DFT results

formula; symmetry; case; method; remark; linear specific heat coefficient γ [mJ/(mol K²)]
tetragonal Ni2N; P42/mnm, tetragonal; -; PBEsol+DMFT; -; 12.225
orthorhombic NiPd5Al6; Immm, orthorhombic; -; PBEsol+DMFT; -; 9.18
La2NiGa10; I4/mmm; +1% biaxial strain in the (100) plane; PBEsol+DMFT; doubtful: the k-mesh, or the interpolation on it, may be too coarse; 9.62
YCo2Sn; Fm-3m; -; PBEsol+DMFT; -; 51.28
orthorhombic Zn2Ru2Y4BC; Pmma, orthorhombic; 2 + 2 superlattice; PBEsol+DMFT; -; 14.12
hexagonal Al2Ni4ZrY; P-6m2, hexagonal; -; PBEsol+DMFT; -; 14.896
monoclinic CoRbSe2; C2/c, monoclinic; -; PBEsol+DMFT; -; 15.856
tetragonal GaRhLa (100) surface; P4/nmm, tetragonal; 6.4 Å film; PBEsol+DMFT; -; 5.610
tetragonal Nb2TaSi2; P4/mbm, tetragonal; -; PBEsol+DMFT; -; 8.430
cubic Ti7Te; Fm-3m, cubic; at 12 GPa; PBEsol+DMFT; -; 26.288
hexagonal Ru3LaB2; P6/mmm, hexagonal; -; PBEsol+DMFT; -; 9.486
orthorhombic Pt2Nb3Hf3; Pmm2, orthorhombic; -1.5% uniaxial strain along [010]; PBEsol+DMFT; -; 12.728
orthorhombic NiPtFe4; Cmmm, orthorhombic; +0.8% biaxial strain in the (001) plane; PBEsol+DMFT; -; 104.46
tetragonal Ni4Pt5 (110) surface; I4/mmm, tetragonal; 11.3 Å film; PBEsol+DMFT; -; 75.006
tetragonal RuNb2; I4/mmm, tetragonal; -; PBEsol+DMFT; -; 8.229
LaYNi4Si4; Cmmm; -; PBEsol+DMFT; -; 16.35
hexagonal Mo3Zr3Ge2Si; P-62m, hexagonal; -; PBEsol+DMFT; -; 31.221
orthorhombic Ti2HfN2; Immm, orthorhombic; -; PBEsol+DMFT; -; 5.760
NbIr; Cmmm; -; PBEsol+DMFT; -; 3.910
trigonal MoZrSe3Te; P3m1, trigonal; +1.5% shear strain between [1-100] and [0001]; PBEsol+DMFT; -; 5.082
tetragonal VInCd2As4; I-4, tetragonal; +0.75% biaxial strain in the (001) plane; PBEsol+DMFT; -; 1.392
orthorhombic Fe3B; Pnma, orthorhombic; +1.5% uniaxial strain along [001]; PBEsol+DMFT; -; 45.52
CoTi2S4; C2/m; (001) surface, 5.1 Å film; PBEsol+DMFT; -; 10.885
orthorhombic RuLi2O3; Immm, orthorhombic; -; PBEsol+DMFT; -; 26.700